DFT results

HfGeO4 (Cmmm)
functional: HSE06
calculated minimum vertical band gap: 3.422 eV
Voigt–Reuss–Hill shear modulus: 126.7 GPa
Hill Young's modulus EH: 323.9 GPa
νH: 0.278
longitudinal sound velocity vl (polycrystalline): 7.162 km s⁻¹
polycrystalline transverse sound velocity: 3.969 km s⁻¹

InGa3Te3S (P3m1), at 2 GPa
functional: rVV10
remark: doubtful: the gap is so narrow that the bands may be crossed or inverted
calculated minimum vertical band gap: 0.223 eV

MgCdHg₃S₅ (R3m)
functional: BEEF-vdW
calculated minimum vertical band gap: 0.253 eV

Cd₆Te₅Se (Cm)
functional: AK13
calculated minimum vertical band gap: 1.722 eV